Task: estimate the r2SCAN result for YPdGa₅ in P4/mmm.
Answer: maximum ρλ over the transport axes 21.3 ×10⁻¹⁶ Ω m²

Task: estimate the r2SCAN result for Zr₂RhCu in P2₁/m.
Answer: maximum ρλ over the transport axes 22.2 ×10⁻¹⁶ Ω m²

Q: What does r2SCAN give for BaIrIn in P2₁/c?
A: The maximum ρλ over the transport axes is 61.0 ×10⁻¹⁶ Ω m².

Task: estimate the r2SCAN result for La₃Mg₄Al₂ in C2/m.
Answer: maximum ρλ over the transport axes 33.3 ×10⁻¹⁶ Ω m²

Q: What does r2SCAN give for ScZrB24 in R-3m?
A: The maximum ρλ over the transport axes is 20.9 ×10⁻¹⁶ Ω m².

Q: What does r2SCAN give for Ni₃Zn in Cmmm?
A: The maximum ρλ over the transport axes is 9.07 ×10⁻¹⁶ Ω m² and the spin polarization of the current is 20 %.

Task: estimate the r2SCAN result for BaGa in Pnma.
Answer: maximum ρλ over the transport axes 84.0 ×10⁻¹⁶ Ω m²

Task: estimate the r2SCAN result for YAuGa in Pnma.
Answer: maximum ρλ over the transport axes 24.3 ×10⁻¹⁶ Ω m²

Task: estimate the r2SCAN result for VMo₂Cr in P4/mmm.
Answer: maximum ρλ over the transport axes 8.52 ×10⁻¹⁶ Ω m²

Q: What does r2SCAN give for La₂CoB₁₀ in Pbam?
A: The maximum ρλ over the transport axes is 33.2 ×10⁻¹⁶ Ω m².

Task: estimate the r2SCAN result for Y₂CuAu₃Si₄ in P4̄m2.
Answer: maximum ρλ over the transport axes 64.1 ×10⁻¹⁶ Ω m²

Q: What does r2SCAN give for Ta₃O₂ in Aem2?
A: The maximum ρλ over the transport axes is 247 ×10⁻¹⁶ Ω m².

Q: What does r2SCAN give for TiMo₃Fe₈ in P3m1?
A: The maximum ρλ over the transport axes is 19.7 ×10⁻¹⁶ Ω m² and the spin polarization of the current is -38 %.

Q: What does r2SCAN give for V₁₂GaSn₃ in Pmmm?
A: The maximum ρλ over the transport axes is 37.0 ×10⁻¹⁶ Ω m².

Q: What does r2SCAN give for La₂Pd₃AuP₄ in P4̄m2?
A: The maximum ρλ over the transport axes is 41.7 ×10⁻¹⁶ Ω m².

Q: What does r2SCAN give for VRh₃In₂ in P4/mmm?
A: The maximum ρλ over the transport axes is 28.1 ×10⁻¹⁶ Ω m².